Simulation summary

Li8PbO6 in R-3 by r2SCAN meta-GGA -> electron Fröhlich coupling constant α 2.56, electron Fröhlich polaron binding energy E<sub>pol</sub> 189.5 meV, hole Fröhlich coupling constant α 5.76, optical dielectric constant entering the Fröhlich polaron model 3.40, static relative permittivity ε<sub>s</sub> entering the polaron model 12.0, average LO phonon energy 72 meV
MgZrN2 in R-3m by DFT (PBEsol) -> electron Fröhlich coupling constant α 0.78, electron Fröhlich polaron binding energy E<sub>pol</sub> 60.5 meV, optical dielectric constant entering the Fröhlich polaron model 8.83, static relative permittivity ε<sub>s</sub> entering the polaron model 48.3, average LO phonon energy 76 meV
TlInS<sub>2</sub> (thallium indium disulfide) in R-3m, no. 166 by r2SCAN meta-GGA -> electron Fröhlich coupling constant α 1.10, electron Fröhlich polaron binding energy E<sub>pol</sub> 28.2 meV, hole Fröhlich coupling constant α 1.69, large-polaron binding energy E<sub>p</sub> (holes) 44.7 meV, optical dielectric constant entering the Fröhlich polaron model 8.75, static relative permittivity ε<sub>s</sub> entering the polaron model 40.2
Ga<sub>4</sub>Se<sub>3</sub>SnTe in Pnma, no. 62 by r2SCAN+rVV10 -> electron Fröhlich coupling constant α 0.40, electron Fröhlich polaron binding energy E<sub>pol</sub> 10.1 meV, hole Fröhlich coupling constant α 0.52, large-polaron binding energy E<sub>p</sub> (holes) 13.2 meV, average LO phonon energy 25 meV